[r2SCAN] SnMo2N (P6_3/mmc): cell volume V = 118.7 Å³, number of formula units Z = 2
[r2SCAN] In2K3Br5 (I4/mmm): cell volume V = 723.6 Å³, number of formula units Z = 2